Crystal; Symmetry; Theory; Remark; Result
intermetallic Ti₄Ir₃; P6₃/m; GGA-PBEsol; -; "density of states N(E) averaged over approximately EF ± 0.4 eV 0.687 states/eV per atom; G_VRH 71.71 GPa; aggregate Young's modulus Y (VRH) 191.9 GPa; C11 280.1 GPa; C12 127.4 GPa; C13 158.5 GPa"
Ba₂FeSbO₆; Fm3̄m; r²SCAN+U; -; "highest lattice vibrational frequency 709 1/cm; phonon band centre 300 1/cm; Debye temperature from the mean phonon frequency 575 K; width of the largest phonon bandgap 86 1/cm; zero-point energy 55.8 meV/atom; specific heat cv at 298 K 0.374 J/g·K"
intermetallic Mg₅Pt₂Ag; Pbam; r²SCAN; -; "real part of the dielectric constant at a wavelength of 633 nm -20; dielectric loss factor ε″ at 633 nm wavelength 9.1"
intermetallic CaMgAl; P6̄2m; r²SCAN; doubtful; density of states N(E) averaged over approximately EF ± 0.2 eV 0.509 states/eV per atom